DFT results

- N (Pa-3): vdW-DF2 volume of the unit cell (8 atoms) 145.1 Å³
- Sn2GeTe3 (Cmc21): r2SCAN+rVV10 unit cell volume (24 atoms) 746.4 Å³